Calculations on NaLaTi2O6 (space group Imm2) with DFT-r2SCAN yield a conventional cell volume of 230.2 Å³ and a number of atoms in the cell of 20.

Calculations on HfTiNi$_{2}$Ge$_{4}$ (space group P4mm) with DFT-r2SCAN yield a unit cell volume of 121.1 Å³ and a number of atoms in the cell of 8.

Calculations on RbTaO3 (space group Pm-3m) with DFT-PBEsol yield a cell volume V (5 atoms) of 65.34 Å³.

With r2SCAN+U, we obtain for Ga2CrO5 (space group Cc) a volume of the conventional unit cell (Z = 12) of 937.0 Å³.

With DFT-HSE06, we obtain for Tl2ScInO4 (space group P2/m) a volume of the conventional unit cell (8 atoms) of 120.5 Å³.

With DFT-r2SCAN, we obtain for Hf$_{4}$PdGa$_{3}$ (space group Pmm2) a unit cell volume (8 atoms) of 149.0 Å³.

With MACE-MPA-0 (machine-learned potential), we obtain for LiPd$_{7}$ (space group Fm-3m) a volume of the conventional unit cell (Z = 4) of 486.8 Å³.

Calculations on CuFe2Rh3S8 (space group R3m) with DFT-r2SCAN yield a cell volume V (hexagonal axes, 42 atoms) of 715.7 Å³ and a volume per atom of 17.04 Å³.

With DFT-PBE, we obtain for AuPbO$_{2}$ (space group P6$_{3}$/mmc) a volume of the conventional unit cell (8 atoms) of 151.8 Å³.

Calculations on La3MnGaS7 (space group P63) with DFT-PBEsol (remark: not the ground state) yield a cell volume of 528.8 Å³ and a number of formula units Z of 2.

Calculations on V$_{5}$Pd$_{7}$ (space group C2/m) with DFT-PBEsol yield a unit cell volume (Z = 2) of 331.0 Å³ and a volume per atom of 13.79 Å³.

With DFT-r2SCAN, we obtain for Ti3Ru2Cu (space group P4/mmm) a cell volume V of 86.53 Å³ and a number of formula units Z of 1.

With DFT-r2SCAN, we obtain for KInF$_{3}$ (space group C2/m) a unit cell volume of 369.8 Å³, a number of atoms in the cell of 20 and a volume per atom of 18.49 Å³.

With DFT-r2SCAN, we obtain for Ba3SiS5 (space group Pnma) a cell volume (Z = 4) of 986.4 Å³.

With r2SCAN+rVV10, we obtain for HfTi$_{2}$N$_{2}$ (space group Immm) a unit cell volume of 122.2 Å³ and a number of atoms in the cell of 10.

With MACE-MPA-0 (machine-learned potential), we obtain for Ru2In3Pb (space group Pmma) a volume of the conventional unit cell (Z = 2) of 268.2 Å³.

With DFT-PBE, we obtain for Cs$_{6}$Ba$_{3}$FeSb$_{4}$ (space group P6$_{3}$/mmc) a conventional cell volume (Z = 2) of 1255 Å³.

With DFT-PBEsol, we obtain for Hg$_{3}$SSe$_{2}$ (space group Cmc2$_{1}$) a conventional cell volume of 663.3 Å³, a number of atoms in the cell of 24 and a volume per atom of 27.64 Å³.

With SevenNet-0 (machine-learned potential), we obtain for Os7Ru2As6 (space group R3) a unit cell volume (hexagonal axes) of 729.9 Å³ and a number of formula units Z of 3.

With r2SCAN+U, we obtain for monoclinic YMn2AlO8B2 (space group Pc) a volume of the unit cell of 302.7 Å³, a number of formula units Z of 2 and a volume per atom of 10.81 Å³.

With MACE-MPA-0 (machine-learned potential), we obtain for RbY$_{2}$TlS$_{4}$ (space group P-6m2) a unit cell volume (8 atoms) of 218.6 Å³ and a volume per atom of 27.32 Å³.

With DFT-r2SCAN, we obtain for PdTa$_{2}$O$_{7}$ (space group C2/c) a unit cell volume of 459.2 Å³ and a number of formula units Z of 4.

With GFN1-xTB (tight binding), we obtain for 4H-SiC (space group P63mc) a volume of the conventional unit cell (8 atoms) of 90.36 Å³ and a volume per atom of 11.30 Å³.

With r2SCAN+U, we obtain for ZnV$_{5}$(PO$_{4}$)$_{4}$ (space group C2/m) a volume of the conventional unit cell of 535.1 Å³ and a number of formula units Z of 2.

With rev-vdW-DF2, we obtain for 2H-WS2 (space group P63/mmc) a unit cell volume (Z = 2) of 107.9 Å³ and a volume per atom of 17.99 Å³.

Calculations on Hf3Zn (space group Pm-3m) with DFT-HSE06 yield a unit cell volume of 80.89 Å³, a number of formula units Z of 1 and a volume per atom of 20.22 Å³.

Calculations on Li2Br3O2(ClO2) (space group P1) with r2SCAN+rVV10 yield a cell volume V (10 atoms) of 189.7 Å³ and a volume per atom of 18.97 Å³.

Calculations on Li$_{2}$Ge$_{4}$Sb$_{5}$As (space group Cm) with DFT-HSE06 yield a unit cell volume of 671.8 Å³ and a number of atoms in the cell of 24.

With DFT-PBEsol, we obtain for MnNi3Se6 (space group R-3) a unit cell volume (hexagonal axes) of 502.1 Å³, a number of formula units Z of 3 and a volume per atom of 16.74 Å³.

Calculations on zircon-type LuPO4 (space group I41/amd) with BLYP yield a volume of the conventional unit cell of 290.6 Å³ and a number of formula units Z of 4.

With DFT-PBE, we obtain for CoCu$_{3}$ (space group Fm-3m) a conventional cell volume of 188.8 Å³ and a number of formula units Z of 4.

Calculations on GeSiC$_{2}$ (space group R3m) with GFN1-xTB (tight binding) yield a volume of the conventional unit cell (hexagonal axes) of 141.4 Å³ and a number of atoms in the cell of 12.